| Compound | Space group | Method | Atomic volume [Å³ per atom] |
|---|---|---|---|
| Ag$_{5}$Ni$_{3}$ | Cmmm | r2SCAN meta-GGA | 15 |